According to DFT (r2SCAN), Er5Pt3 [P6_3/mcm] has a width of hyperbolic range of 0.00 eV and a mean interband ε2 from 800 to 2500 nm of 44.
According to DFT (r2SCAN), Ag2In2MgPd2Zr [P-4m2] has a width of hyperbolic range of 0.00 eV and a mean interband ε2 from 800 to 2500 nm of 37.
At the DFT (r2SCAN) level, Ir2LaNi [R-3m] shows a width of hyperbolic range of 0.00 eV and a mean interband ε2 from 800 to 2500 nm of 58.
According to DFT (r2SCAN), Au3GeSb [C2/m] has a width of hyperbolic range of 0.00 eV and a mean interband ε2 from 800 to 2500 nm of 45.
According to DFT (r2SCAN), Al2CaSr [Cmcm] has a width of hyperbolic range of 0.15 eV and a mean interband ε2 from 800 to 2500 nm of 21.
According to DFT (r2SCAN), Cu5Ni6Sb [P2/m] has a width of hyperbolic range of 0.00 eV and a mean interband ε2 from 800 to 2500 nm of 39.
At the DFT (r2SCAN) level, Mg5Sn2 [Cmcm] shows a width of hyperbolic range of 0.00 eV and a mean interband ε2 from 800 to 2500 nm of 29.
According to DFT (r2SCAN), Au3BaPdPt [P-6m2] has a width of hyperbolic range of 0.00 eV and a mean interband ε2 from 800 to 2500 nm of 22.
At the DFT (r2SCAN) level, LaSc2Zn6 [P6/mmm] shows a width of hyperbolic range of 0.00 eV and a mean interband ε2 from 800 to 2500 nm of 38.
According to DFT (r2SCAN), Ga2Pd3Y [P6/mmm] has a width of hyperbolic range of 0.00 eV and a mean interband ε2 from 800 to 2500 nm of 26.
According to DFT (r2SCAN), Au4Th3 [R-3] has a width of hyperbolic range of 0.00 eV and a mean interband ε2 from 800 to 2500 nm of 54.
At the DFT (r2SCAN) level, Cu4La3Mg4 [Immm] shows a width of hyperbolic range of 0.00 eV and a mean interband ε2 from 800 to 2500 nm of 46.